Calculated properties

Cd1 Cu2 Se3 Sn1 Te1 in Cm
functional: r2SCAN+rVV10
V/N: 25.5 Å³/atom

B1 Ba3 O3 P1 in P6₃/mmc
functional: DFT (r2SCAN)
effective mass of electrons: 1.00 m0